C16H18Br2N2Zn (space group P21/m); r2SCAN+rVV10; average electron effective mass 5.30 m_0
Al5GaAs3Sb3 (space group Pm), V_Sb^{0} center (site 3 of 3), 24-atom cell; WC (remark: doubtful); net magnetic moment of the simulation cell (spin only) 0.328 Bohr magnetons; largest local magnetic moment (spin contribution) 0.025 Bohr magnetons
Ni2CuAl3 (space group Cmmm); PET-OMat-S (machine-learned potential); lowest optical-branch frequency at the BZ center (negative for an imaginary mode) 74.75 cm-1
Al4FeMn3 (space group P4/mmm); PBEsol+DMFT at 600 K with a fixed double counting; magnetic-ion contribution to the states at the poorer edge of the DMFT gap (0 if there is no gap or a wide band sets it) 0.00 %; DMFT average long-lived local moment per Mn atom 2.55 Bohr magnetons
AlZn2AgS4 (space group I-42m); r2SCAN; energy separation ΔE to the next valence band 0.06 eV
MgCaB14 (space group Imma), at 300 K; r2SCAN; size of cubic forces relative to harmonic forces in per cent for classical thermal motion 12; 100 × τ_4ph⁻¹/τ_total⁻¹ for heat-carrying modes 6; tunnelling contribution as a percentage of thermal conductivity 2
Zn3AuNi4 (space group Pmma); r2SCAN; nearest-neighbour bond length d(Ni–Zn) 2.46 angstrom; nearest-neighbour bond length d(Ni–Au) 2.58 angstrom
Al2Eu3P4 (space group C2/c), (110) surface plane, terminated by Eu over P; r2SCAN; change in distance of the outermost Eu atoms from the slab midplane on relaxation -0.15 angstrom